First-principles data

pyrite-type CdS2 in Pa-3, #205, (100) surface plane by r2SCAN -> surface energy 0.34 J/m²
Sn2(BF4)F3 in Pnma, #62, V(F)^× defect, site 8d at 0.16 0.5 0.86, F-rich by r2SCAN+rVV10 -> defect formation energy 4.93 eV
Ca6Ga5 in Immm, #71 by r2SCAN -> computed band gap 0.00 eV
KAuI3 in P2_1/c, #14 by r2SCAN+rVV10 -> mean Bader basin volume (K) 22.9 Å³, mean Bader basin volume (Au) 24.4 Å³, mean Bader basin volume (I) 46.6 Å³
LiVN2 in I-42d, #122 by r2SCAN -> density 3.17 g/cm³, energy above competing phases 20 meV/atom, cohesive energy 4.95 eV/atom
CaIr6Ga12 in R-3m by r2SCAN -> colour CIELAB (L*) 74, colour CIELAB (a*) 1, colour CIELAB (b*) 0.00, colour CIELAB (C*) 1
PrPd2O4 in I4_1/a, #88 by HSE06 (remark: 4f levels left out) -> computed band gap 0.00 eV
cubic hafnium vanadate in Pa-3, #205, electrons by HSE06 with spin–orbit coupling -> Seebeck coefficient at 900 K (doping 1e+18 per cm³) -722 μV/K, Seebeck coefficient at 900 K (doping 1e+19 per cm³) -523 μV/K, Seebeck coefficient at 900 K (doping 1e+20 per cm³) -327 μV/K, Seebeck coefficient at 900 K (doping 1e+21 per cm³) -142 μV/K
ZrNi2Ga5 in I4/mmm, #139 by r2SCAN -> colour CIELAB (L*) 79, colour CIELAB (a*) 2, colour CIELAB (b*) 2, colour CIELAB (C*) 3
Ba3As2S8 in P-3m1, #164 by MS1 -> energy of formation -1.22 eV per atom
Pt4Cu3Al in I4/mmm, #139, +1% biaxial strain in the (001) plane by r2SCAN -> strain normal to the (001) plane -1.739 %
Na2PO3F in P2_12_12_1, #19 by r2SCAN -> mean electron mass 0.54 electron masses